Calculated properties

Cl6 K1 Mn1 Pu1 (P-31c) by r²SCAN+U+rVV10 => electron density of states mass 22 m_e, effective density of conduction states at 300 K 2.6e+21 per cm³, distance to the next conduction band of its spin 0.09 eV, hole density of states mass 25 m_e, effective density of valence states at 300 K 3.1e+21 per cm³, distance to the next valence band of its spin 0.06 eV
Ca1 O9 Ra3 Ta2 (P-3m1) by r²SCAN => electron density of states mass 0.99 m_e, effective density of conduction states at 300 K 2.5e+19 per cm³, distance to the next conduction band 0.11 eV, hole mass 2.8 m_e, hole density of states mass 11 m_e, effective density of valence states at 300 K 8.8e+20 per cm³
Cl4 Co1 Li1 Na1 (C2) by r²SCAN+U+rVV10 => electron density of states mass 14 m_e, effective density of conduction states at 300 K 1.3e+21 per cm³, distance to the next conduction band of its spin 0.08 eV, distance to the conduction bottom of the other spin 1.73 eV, hole mass 3.5 m_e, hole density of states mass 2.6 m_e
La2 O4 Zn1 (Pnma) by r²SCAN => electron density of states mass 0.62 m_e, effective density of conduction states at 300 K 1.2e+19 per cm³, distance to the next conduction band 0.66 eV, hole mass 2.8 m_e, hole density of states mass 4.8 m_e, effective density of valence states at 300 K 2.6e+20 per cm³
Cr1 Li2 O2 (Immm) by r²SCAN+U => electron density of states mass 6.6 m_e, effective density of conduction states at 300 K 4.2e+20 per cm³, distance to the next conduction band of its spin 1.20 eV, hole mass 3.9 m_e, hole density of states mass 5.4 m_e, effective density of valence states at 300 K 3.1e+20 per cm³
Ge2 La1 O7 Sc1 (C2) by r²SCAN => electron density of states mass 0.51 m_e, effective density of conduction states at 300 K 9.2e+18 per cm³, distance to the next conduction band 0.83 eV, hole mass 2.4 m_e, hole density of states mass 4.2 m_e, effective density of valence states at 300 K 2.2e+20 per cm³
As2 Ba2 Zn1 (Cmc21) by r²SCAN+rVV10 => electron density of states mass 1.2 m_e, effective density of conduction states at 300 K 3.1e+19 per cm³, distance to the next conduction band 0.75 eV, hole mass 0.36 m_e, hole density of states mass 0.47 m_e, effective density of valence states at 300 K 8.1e+18 per cm³
C4H6NiS6 (P21/c) by r²SCAN+rVV10 => electron density of states mass 3.5 m_e, effective density of conduction states at 300 K 1.6e+20 per cm³, distance to the next conduction band 0.00 eV, hole mass 2.7 m_e, hole density of states mass 3.5 m_e, effective density of valence states at 300 K 1.7e+20 per cm³
RbSn2Cl5 (I4/mcm) by r²SCAN+rVV10 => electron density of states mass 1.4 m_e, effective density of conduction states at 300 K 4e+19 per cm³, distance to the next conduction band 0.28 eV, hole mass 1.9 m_e, hole density of states mass 4.7 m_e, effective density of valence states at 300 K 2.5e+20 per cm³
In2Mo3O12 (Pbcn) by r²SCAN => electron density of states mass 8.4 m_e, effective density of conduction states at 300 K 6.1e+20 per cm³, distance to the next conduction band 0.00 eV, hole mass 10 m_e, hole density of states mass 6.6 m_e, effective density of valence states at 300 K 4.3e+20 per cm³
Mg1 Nb1 O6 Ta1 (P-31c) by r²SCAN => electron density of states mass 4.8 m_e, effective density of conduction states at 300 K 2.7e+20 per cm³, distance to the next conduction band 0.00 eV, hole mass 2.0 m_e, hole density of states mass 5.9 m_e, effective density of valence states at 300 K 3.6e+20 per cm³
C14H15NO (P-1) by r²SCAN+rVV10 => electron density of states mass 5.7 m_e, effective density of conduction states at 300 K 3.4e+20 per cm³, distance to the next conduction band 0.03 eV, hole mass 6.2 m_e, hole density of states mass 8.4 m_e, effective density of valence states at 300 K 6.1e+20 per cm³